| crystal | space group | system | theory | V/N [Å^3/atom] |
|---|---|---|---|---|
| Ru4IrNiAl6 intermetallic | P4mm, No. 99 | - | PBEsol | 13.0 |
| lithium yttrium actinium sulfide (Li3Y2AcS6) | C2/m, No. 12 | - | r2SCAN | 22.2 |
| UPdPt6 | P4/mmm | - | r2SCAN | 16.4 |
| SbS | C2/c, No. 15 | at 3 GPa | rev-vdW-DF2 | 24.3 |
| Ce2Sc2Si2O | I4/mmm, No. 139 | - | r2SCAN | 20.9 |
| AmGe2VO7 | C2, No. 5 | - | r2SCAN+U | 12.9 |
| RbUTe2Cl | P21/m, No. 11 | - | r2SCAN+rVV10 | 37.7 |
| indium bismuth oxide (InBiO2) | P63/mmc, No. 194 | under biaxial strain of -3.6% in the (11-20) plane | PBEsol | 16.1 |